Within DD-RSH-CAM, C4H4N8 (P21/c) is found to have a calculated direct band gap of 4.788 eV. Cs2Pt3S4 (Fmmm) was studied in r2SCAN+rVV10, where its calculated min. direct gap equals 1.88 eV and its calculated E_g (with SOC) equals 1.75 eV. Within r²SCAN, La2BiRhO6 (P21/c) is found to have a hole effective mass along the b axis of 2.5 m0, a hole effective mass at 3° from the c* axis of 3.0 m0 and a hole eff. mass (3° from a) of 4.0 m0. Y8PdZn2 (C2/m) was studied in r²SCAN, where its EFG V_zz (Pd) equals 1.63 ×10²¹ V/m², its electric field gradient asymmetry η at the palladium nucleus equals 0.64, its size of the Pd NMR quadrupolar coupling C_Q equals 26.1 MHz, its highest Pd NQR frequency equals 7.33 MHz, its EFG V_zz (Zn) equals -4.13 ×10²¹ V/m² and its electric field gradient asymmetry η at the zinc nucleus equals 0.36. Within r2SCAN+U, Cs2RbMnO4 (Imm2) is found to have a ΔE_hull of 38 meV per atom and a density of 4.29 g/cc. Sc3Zr2TaN6 (C2/m) was studied in r²SCAN, where its CIE L* equals 89, its CIELAB red-green coordinate a* equals -11, its b* coordinate in CIELAB colour space equals 68 and its C*_ab equals 69. Within SevenNet-0 (machine-learned potential), YNi2Ge (P63/mmc) is found to have a Voigt–Reuss–Hill shear modulus of 39.38 GPa, an isotropic Young's modulus in the Voigt–Reuss–Hill (VRH) scheme of 102.8 GPa, a stiffness matrix element C11 of 189.1 GPa, a stiffness matrix element C12 of 103.6 GPa, a stiffness matrix element C13 of 60.47 GPa and a stiffness matrix element C33 of 78.65 GPa. CeIClF (R3m) was studied in r2SCAN+rVV10, where its net spin moment equals 0.00 μB per atom. SrMg4Al (Pmma) was studied in r²SCAN, where its 3p-projected electron count per Al site in the occupied bands equals 3.9 and its centroid of the occupied Al 3p PDOS (E_F = 0) equals -2.19 eV. Within r²SCAN, MgPt2Zn (P4/mmm) is found to have a spectral width of the hyperbolic regime of 0.00 eV and an average interband contribution to Im(ε) in the 800–2500 nm range of 15. Within AM05, Sn_Al (site 1 of 3) in GaAlPSb (Pm) (substitution level 1/12) (remark: doubtful: it includes the strain energy of another functional's geometry) is found to have a substitutional energy of 1.28 eV. Sr5InGa5 (P-6m2) was studied in r²SCAN, where its optical reflectivity R at 450 nm equals 51 %, its optical reflectivity R at 550 nm equals 56 %, its optical reflectivity R at 633 nm equals 53 % and its optical reflectivity R at 650 nm equals 54 %. MnSnO4 (I41md) was studied in r2SCAN+U, where its K/μ equals 2.14, its longitudinal elastic wave velocity (v_l) equals 7.59 km/s, its shear wave velocity equals 4.07 km/s, its average acoustic velocity equals 4.55 km/s, its Debye temperature equals 614 K and its κ_min equals 1.8 W/(m K). Within r²SCAN, Nb2W (Fmmm) is found to have a CIE L* of 80, a CIELAB red-green coordinate a* of 2, a b* coordinate in CIELAB colour space of 1 and a C*_ab of 2. The Al 2p level in Ru2Al3 (I4/mmm) (reference: aluminium, in space group 225) was studied in r²SCAN, where its electron binding energy with the Fermi level taken as zero equals 71.97 eV, its XPS chemical shift equals -0.73 eV, its initial-state contribution to the core-level shift equals -1.17 eV and its final-state screening contribution to the chemical shift equals 0.43 eV. In2Te4S (P-1) (temperature: 300, bands: hse06, carriers: electrons, doping: 19) was studied in AMSET without the carriers' screening of phonons (r2SCAN's bands fitted to HSE06's, with spin-orbit coupling), where its μ_e (AMSET, 300 K) equals 183 cm² V⁻¹ s⁻¹, its μ_e (AMSET, 300 K, second-best axis) equals 161 cm² V⁻¹ s⁻¹, its Fröhlich scattering fraction for electrons in the impurity-free crystal at room temperature equals 97 %, its Fröhlich scattering rate for electrons in the pristine material at room temperature equals 47.0 per ps, its AMSET carrier mobility at an n-type doping level of 10¹⁹ cm⁻³ and T = 300 K equals 137 cm² V⁻¹ s⁻¹ and its σ (AMSET, n_e = 10¹⁹ cm⁻³, T = 300 K) equals 219 S/cm.